Calculated properties

## trigonal ordered MgTe0.5Se0.5 [P3m1, #156]
r2SCAN+rVV10 and r2SCAN results
peak center of the strongest Raman line: 238 cm^-1
% of total integrated Raman intensity in the dominant peak: 41
scattering efficiency of the most intense Raman band: 67 ×10⁻⁹ per cm per sr
total Raman scattering efficiency S: 170 ×10⁻⁹ per cm per sr
average high-frequency dielectric constant ε_∞: 4.67

## CuGaSe2(110) on ZnSnP2(110)
r2SCAN+rVV10 results
remark: not checked against measurements
barrier height for holes going from CuGaSe2 to ZnSnP2: 0.31 eV
barrier height for electrons going from ZnSnP2 to CuGaSe2: -0.40 eV

## tetragonal Fe2NiW [P4/mmm, #123], -1.6% biaxial strain parallel to (001)
PBEsol+SOC results
DOS near E_F (about ±0.2 eV): 0.787 states/eV per atom
maximum atom-resolved spin moment: 1.023 Bohr magnetons
max. abs. orbital moment on a single atom: 0.036 Bohr magnetons

## hexagonal As3Ca2CuZn2 [P63/mmc, #194], at 300 kelvin
r2SCAN results
κ_lat: 3.8 W m⁻¹ K⁻¹
lattice thermal conductivity κ_l in the absence of isotopic disorder: 3.9 W m⁻¹ K⁻¹
κ_lat (grain size 100 nm): 2.6 W m⁻¹ K⁻¹
lattice thermal diffusivity (D_lat): 2.0 mm²/s
volumetric heat capacity at constant volume: 1.93 MJ/(m³ K)
C_v-weighted anharmonic phonon linewidth as % of frequency: 1.7